DFT results

Crystal & Space group & Functional & Result \\
\hline
As1 Ce4 Te3 & I4/mmm, No. 139 & r²SCAN+rVV10 & E_above_hull 28 meV per atom; E_coh per atom 5.19 eV atom⁻¹; density of states at the Fermi energy 0.80 per eV per atom; γ_bare 15.04 mJ/(mol K²); ρ 6.66 g/cc; formation enthalpy with spin-orbit coupling -1.685 eV atom⁻¹ \\
Ag2 Al1 Ba8 & Cm, No. 8 & DFT (r2SCAN) & E_above_hull 84 meV per atom; E_coh per atom 2.39 eV atom⁻¹; density of states at the Fermi energy 0.90 per eV per atom; γ_bare 23.4 mJ/(mol K²); ρ 4.02 g/cc \\